First-principles data

Q: What does r²SCAN give for RhPdAl2 in #123?
A: The width of hyperbolic range is 0.00 eV and the mean interband ε2 from 800 to 2500 nm is 17.

Q: What does r²SCAN give for Y2Ru2Zn15 in #166?
A: The width of hyperbolic range is 0.00 eV and the mean interband ε2 from 800 to 2500 nm is 63.

Q: What does r²SCAN give for MgGa4 in #74?
A: The width of hyperbolic range is 0.00 eV and the mean interband ε2 from 800 to 2500 nm is 84.

Q: What does r²SCAN give for CaPd3In5 in #63?
A: The width of hyperbolic range is 0.00 eV and the mean interband ε2 from 800 to 2500 nm is 52.

Q: What does r²SCAN give for AgZn7Al4 in #164?
A: The width of hyperbolic range is 0.00 eV and the mean interband ε2 from 800 to 2500 nm is 95.

Q: What does r²SCAN give for Ca4PtAu2 in #166?
A: The width of hyperbolic range is 0.00 eV and the mean interband ε2 from 800 to 2500 nm is 47.

Task: estimate the r2SCAN+rVV10 result for Cs3PdAu2Br9 in #164.
Answer: width of hyperbolic range 0.00 eV and mean interband ε2 from 800 to 2500 nm 8.5

Q: What does r²SCAN give for ordered Zr0.5Ti0.5Ag2 in #123?
A: The width of hyperbolic range is 0.00 eV and the mean interband ε2 from 800 to 2500 nm is 32.

Q: What does r²SCAN give for Ni5CuGe2 in Pbam?
A: The width of hyperbolic range is 0.00 eV and the mean interband ε2 from 800 to 2500 nm is 48.

Q: What does r²SCAN give for Sr2Pt4Ge3P in P-4m2?
A: The width of hyperbolic range is 0.00 eV and the mean interband ε2 from 800 to 2500 nm is 32.

Q: What does r²SCAN give for Ca2Pd4GaAl3 in #115?
A: The width of hyperbolic range is 0.00 eV and the mean interband ε2 from 800 to 2500 nm is 46.

Q: What does r²SCAN give for BaLaAu3 in #63?
A: The width of hyperbolic range is 0.00 eV and the mean interband ε2 from 800 to 2500 nm is 31.

Task: estimate the r²SCAN result for Ni4CuAl2 in #11.
Answer: width of hyperbolic range 0.00 eV and mean interband ε2 from 800 to 2500 nm 35

Task: estimate the r²SCAN result for SrCa5Zn6 in #65.
Answer: width of hyperbolic range 0.00 eV and mean interband ε2 from 800 to 2500 nm 15

Task: estimate the r²SCAN result for Zr2PdZn in P4/mmm.
Answer: width of hyperbolic range 0.00 eV and mean interband ε2 from 800 to 2500 nm 39

Task: estimate the r²SCAN result for Sr5In5Si in P-6m2.
Answer: width of hyperbolic range 0.00 eV and mean interband ε2 from 800 to 2500 nm 29